Calculated properties

DFT (r2SCAN) gives Cs<sub>2</sub>LiF<sub>3</sub> (C2/m, monoclinic) a Cs 5p electron count per atom (filled states) of 5.9, a cesium 5p band centre (filled states only, valence band top at zero) of -5.18 eV, a F 2p electron count per atom (filled states) of 5.9 and a fluorine 2p band centre (filled states only, valence band top at zero) of -0.59 eV.
r2SCAN+U predicts that Mg<sub>4</sub>Mn<sub>9</sub>O<sub>13</sub> (R3m, rhombohedral) has a Mn 3d electron count per atom (filled states) of 5.2, a manganese 3d band centre (filled states only, valence band top at zero) of -2.56 eV, an O 2p electron count per atom (filled states) of 5.3 and an oxygen 2p band centre (filled states only, valence band top at zero) of -3.69 eV.
DFT (r2SCAN) predicts that CaAgAu (Pnma, orthorhombic) has an Ag 4d electron count per atom (filled states) of 9.9, an E<sub>F</sub>-referenced center of mass of the occupied Ag 4d partial DOS of -4.79 eV, an Au 5d electron count per atom (filled states) of 9.8 and an E<sub>F</sub>-referenced center of mass of the occupied Au 5d partial DOS of -4.75 eV.
DFT (r2SCAN) predicts that VCr<sub>5</sub>Ge<sub>2</sub> (P-4m2, tetragonal) has a Ge 4p electron count per atom (filled states) of 3.1 and an E<sub>F</sub>-referenced center of mass of the occupied Ge 4p partial DOS of -4.44 eV.